Simulation summary

| compound | space group | experimental value | method | refraction index | double refraction |
|---|---|---|---|---|---|
| K1 Na1 O3 Ti1 | C2/c | - | r²SCAN, of the electrons alone | 1.772 | 0.235 |
| ordered Zr0.5Ti0.5O2 | Pc | Zr0.5Ti0.5O2 (Pbcn): refractive index = 2.2 (film, at 500 nm) | r²SCAN, of the electrons alone, at long wavelengths | 2.379 | 0.185 |